amorphous Si59Ca41 oxynitride with 37% N / DFT (r2SCAN) (remark: a learned potential made the glass) / ε_s 10.968
silicon magnesium oxynitride glass (Si0.64Mg0.36O0.461N0.786) / DFT (r2SCAN) (remark: a learned potential made the glass) / ε_s 8.884
amorphous In91Sn9 oxide / DFT (r2SCAN) (remark: a learned potential made the glass) / ε_s 15.533
glassy Sn–Ga–W–Zn–O (22.7 at.% Sn, 4.1 at.% Ga, 3.7 at.% W, 3.4 at.% Zn and 66.1 at.% O) / DFT (r2SCAN) (remark: a learned potential made the glass) / ε_s 15.767
Si0.22Zr0.18Zn0.06Te0.54O1.94 glass / DFT (r2SCAN) (remark: a learned potential made the glass) / ε_s 14.460
Si0.76Y0.17B0.07Ox glass / DFT (r2SCAN) (remark: a learned potential made the glass) / ε_s 5.474
amorphous Ge13Te52S35 / DFT (r2SCAN) (remark: a learned potential made the glass) / ε_s 19.070
Se0.88P0.12 glass / DFT (r2SCAN) (remark: a learned potential made the glass) / ε_s 8.64
Si0.38Te0.34Ge0.28 glass / DFT (r2SCAN) (remark: a learned potential made the glass) / ε_s 18.499
HfTiZrOx glass (Hf:Ti:Zr = 54:24:22) / DFT (r2SCAN) (remark: a learned potential made the glass) / ε_s 22.780
silicon aluminum oxynitride glass (Si0.64Al0.36O0.872N0.632) / DFT (r2SCAN) (remark: a learned potential made the glass) / ε_s 7.821
amorphous Sb23Ge9In5Se63 / DFT (r2SCAN) (remark: a learned potential made the glass) / ε_s 16.611